At the r2SCAN meta-GGA level, the (100) Br$_3$ClGeRb$_2$ surface (Immm, No. 71) (10.3 Å thick layer) shows a conduction band minimum below the vacuum level of 3.1 eV. At the r2SCAN meta-GGA level, Al$_2$CoTi$_8$ (Immm, No. 71) shows an electric field gradient V$_{zz}$ at Co of 7.62 ×10²¹ V/m², an EFG asymmetry (Co) of 0.26, a modulus of the cobalt nuclear quadrupole coupling e²Qq/h of 77.4 MHz, a max. NQR freq. (Co) of 16.5 MHz, an electric field gradient V$_{zz}$ at Al of 0.87 ×10²¹ V/m² and an EFG asymmetry (Al) of 0.81. At the r2SCAN meta-GGA level, Ca$_6$O$_{17}$P$_4$Sr (R$\bar{3}$m, No. 166) shows an electric field gradient V$_{zz}$ at Sr of 6.91 ×10²¹ V/m², an EFG asymmetry (Sr) of 0.00, a modulus of the strontium nuclear quadrupole coupling e²Qq/h of 51.0 MHz, a max. NQR freq. (Sr) of 8.50 MHz, an electric field gradient V$_{zz}$ at Ca of 2.61 ×10²¹ V/m² and an EFG asymmetry (Ca) of 0.50. According to r2SCAN meta-GGA, A15 GaV$_3$ has a wavenumber of the lowest-lying optical phonon at the Brillouin zone centre (negative if imaginary) of 98.99 cm^-1. According to r2SCAN meta-GGA, IrNi$_2$Zn (Cmmm, No. 65) has an imaginary part of the dielectric constant due to interband transitions at 0.5 eV of 114, an imaginary part of the dielectric constant due to interband transitions at 0.75 eV of 52, an imaginary part of the dielectric constant due to interband transitions at 1 eV of 37, an imaginary part of the dielectric constant due to interband transitions at 1.25 eV of 35, an imaginary part of the dielectric constant due to interband transitions at 1.5 eV of 30 and an imaginary part of the dielectric constant due to interband transitions at 2 eV of 20. According to r2SCAN+rVV10, a Na(110)/NbIr(101) stack has an interfacial work of separation of 1.42 J m-2, a d$_{min}$ (film–substrate) of 3.01 Å and a work function difference (film minus the substrate) of -1.30 eV. At the EAM (force field) level, AgAl$_3$Ti$_2$ (Cmmm, No. 65) ((010) plane strained biaxially by -0.75%) (remark: doubtful: it relaxed to a cell whose proportions differ from the given one's by over 8%) shows a wavenumber of the lowest-lying optical phonon at the Brillouin zone centre (negative if imaginary) of 97.51 cm^-1. According to EAM (force field), Al$_6$TaW$_4$ (Amm2, No. 38) has a V/N of 18 Å³/atom. According to r2SCAN meta-GGA, AlNbO4 (I41md) has a theoretical minimum direct energy gap of 2.60 eV and a theoretical band gap with SOC of 2.59 eV. According to r2SCAN meta-GGA, Cu3AsS4 (P-43m) (at 300 K) has a median heat-carrier MFP of 45 nm, a v$_{median}$ of heat-carrying phonons of 2.3 km s⁻¹ and a median lifetime of heat-carrying phonons of 17 ps. According to r2SCAN meta-GGA, CuNPtSr$_2$ (P4/mmm, No. 123) has a minimum Cu–N interatomic distance of 1.84 Å, a minimum Sr–N interatomic distance of 2.64 Å and a minimum Sr–Pt interatomic distance of 3.22 Å. According to r2SCAN+rVV10, the (010) InSbTe$_2$Zn$_2$ surface (Imm2, No. 44) has a surface energy γ of 0.4 J m-2.